Crystal & Symmetry & Theory & Result \\
\hline
BaNi$_{5}$Sn$_{2}$ & Immm & r²SCAN & average QTAIM charge of Ba 1.15 e; average QTAIM charge of Ni -0.28 e; average QTAIM charge of Sn 0.12 e \\
La$_{2}$YSnN & P4/mmm & r2SCAN+rVV10 & unscreened Drude ħω_p 4.08 eV; minimum Drude plasma frequency over polarization directions 4.02 eV; lowest plasmon energy 11.65 eV; α$_{s}$ (opaque sample) 51 %; luminous transmittance T$_{lum}$ for a 10 nm thin film 37 %; hyperbolic window width 0.00 eV \\